| formula | symmetry | method | result |
|---|---|---|---|
| ZrRu3Ga2 | P4/mmm | r²SCAN | minimum Ru–Ga interatomic distance 2.64 Å; minimum Zr–Ru interatomic distance 2.75 Å |
| Ba2Pt4Bi3Sb | P-4m2 | r2SCAN+rVV10 | minimum Pt–Bi interatomic distance 2.74 Å; minimum Pt–Sb interatomic distance 2.74 Å; minimum Ba–Pt interatomic distance 3.57 Å |
| hexagonal Ca$_7$H$_{12}$I$_2$ | P$\bar{6}$ | r²SCAN | minimum Ca–H interatomic distance 2.22 Å; minimum Ca–I interatomic distance 3.15 Å; minimum H–I interatomic distance 3.17 Å |
| orthorhombic NiPd$_3$ | Pmm2 | r²SCAN | minimum Ni–Pd interatomic distance 2.67 Å; nearest-neighbour spacing d(Pd–Pd) 2.67 Å |
| tetragonal CsAt$_2$ | I4/mmm | r2SCAN+rVV10 | nearest-neighbour spacing d(At–At) 3.07 Å; minimum Cs–At interatomic distance 3.90 Å |
| monoclinic TiPd$_3$Zn | C2/c | r²SCAN | minimum Pd–Zn interatomic distance 2.62 Å; minimum Ti–Pd interatomic distance 2.62 Å |
| Sr3LaMg8 | R3m | r²SCAN | nearest-neighbour spacing d(Mg–Mg) 3.14 Å; minimum Sr–Mg interatomic distance 3.68 Å; minimum La–Mg interatomic distance 3.70 Å |
| Ba8Sr2Mg | C2/m | r²SCAN | minimum Ba–Mg interatomic distance 3.75 Å; nearest-neighbour spacing d(Ba–Ba) 4.04 Å; minimum Ba–Sr interatomic distance 4.17 Å |